crystal; symmetry; functional; remark; net magnetic moment per f.u. [μB]
Ba2LuTaO6; Fm-3m; HSE06 hybrid DFT; -; 0.00
Ba2YPuO6; C2/m; r2SCAN meta-GGA; -; 0.00
ZrFeB₄; Pbam, No. 55; r2SCAN meta-GGA; -; 0.00
Na3Y(CO3)3; Ama2; HSE06 hybrid DFT; -; 0.00
Mg₅I₂O₁₂; R3̄, No. 148; r2SCAN meta-GGA; -; 0.00
Nb₃Zn₃C; Fd3̄m, No. 227; r2SCAN meta-GGA; -; 0.00
NbCoGe; P4/nmm, No. 129; r2SCAN meta-GGA; -; 0.00
Sr3SnN; Pm-3m; r²SCAN+rVV10; the magnetic order is undecided; 0.4
SbTeI; C2/m, No. 12; rev-vdW-DF2; -; 0.00
CaAl2O4; P21/m; r2SCAN meta-GGA; -; 0.00
Rb₂SbF₅; Cmcm, No. 63; r2SCAN meta-GGA; -; 0.00
NaCrH₄; P2₁, No. 4; r2SCAN meta-GGA; -; 0.00
γ′-Ni₃Al; -; vdW-DF-cx; -; 0.71
OsCuAl₃; P3m1, No. 156; r2SCAN meta-GGA; -; 0.00
Sn5O8; P21/c; r²SCAN+rVV10; -; 0.00
Na₂MnSnTe₄; P4̄, No. 81; DFT-LDA; -; 0.00
HfOsP; Pnma, No. 62; DFT-LDA; -; 0.00
Ba₂YTi₃O₈; P4/mmm, No. 123; r²SCAN+U; -; 0.00
Sc₂In₄O₉; P3̄c1, No. 165; HSE06 hybrid DFT; -; 0.00
Sc₂SiSe; Cmcm, No. 63; r²SCAN+rVV10; -; 0.00
InMnGaCl₆; P312, No. 149; TASK; another spin order may be lower; 5.00
CsTh2Te6; Amm2; HSE06 hybrid DFT; -; 0.00
Al2CS; Pm; r2SCAN meta-GGA; -; 0.00
Ni₂Ga₂Ge₂O₉; P3̄c1, No. 165; r²SCAN+U; -; 0.00